Computed values

According to rVV10, ZrSe2Cl2 (space group P-1) has a unit-cell volume (10 atoms) of 258.1 Å³. According to SevenNet-0 (machine-learned potential), orthorhombic F$_4$LaLu$_3$Te$_4$ (space group Imm2) has a unit cell volume of 515.0 Å³ and a number of formula units Z of 2. At the r2SCAN meta-GGA level, monoclinic MoNiP$_6$ (molybdenum nickel phosphide) (space group C2/m) shows a volume of the conventional unit cell (Z = 4) of 529.3 Å³. At the r2SCAN+D3(BJ) level, monoclinic C$_{20}$H$_{28}$Br$_2$O$_4$ (space group P2$_1$/c) shows a unit cell volume of 1025 Å³, a number of formula units Z of 2 and a volume per atom of 9.488 Å³. According to DFT (PBE), trigonal ordered MgS$_{0.5}$Se$_{0.375}$Te$_{0.125}$ (space group P3m1) has a conventional cell volume (16 atoms) of 411.7 Å³. At the r2SCAN+rVV10 level, GeW2O6 (space group P21/m) shows a unit cell volume (72 atoms) of 1030 Å³. According to rVV10, triclinic C$_{18}$H$_{10}$Te$_4$ (space group P-1) has a unit-cell volume of 413.3 Å³ and a number of formula units Z of 1. At the r2SCAN meta-GGA level, NaAgF4 (space group I4/mcm) shows a unit cell volume of 316.0 Å³ and a number of formula units Z of 4. According to DFT (PBEsol), orthorhombic B$_6$Ca$_{10}$Ge$_{16}$O$_{51}$ (space group Pba2) has a volume of the conventional unit cell (Z = 2) of 1876 Å³. According to r2SCAN+rVV10, rhombohedral AgSTeY (space group R-3m) has a volume of the unit cell (hexagonal axes, 24 atoms) of 610.1 Å³. According to r2SCAN meta-GGA, tetragonal Ge$_4$Hf$_3$Sb$_4$Sc (space group I4mm) has a unit cell volume (24 atoms) of 499.5 Å³. According to r2SCAN meta-GGA, cubic metallic silver (Ag) (space group Fm-3m) has a cell volume (4 atoms) of 69.15 Å³ and a volume per atom of 17.29 Å³. At the r2SCAN meta-GGA level, tetragonal ScFeCoSi$_2$ (scandium iron cobalt silicide) (space group I-4m2) shows a unit cell volume (10 atoms) of 135.5 Å³. According to DFT (PBEsol), hexagonal Hf$_3$Zr$_3$GaBi$_2$ intermetallic (space group P-62m) has a unit cell volume (Z = 1) of 195.3 Å³ and a volume per atom of 21.71 Å³. According to r2SCAN+rVV10, AgHg2BSe4 (space group I-4) has a conventional cell volume (16 atoms) of 379.7 Å³ and a volume per atom of 23.73 Å³. According to r2SCAN+rVV10, GePSe (space group Pnna) has a conventional cell volume of 585.4 Å³ and a number of formula units Z of 8.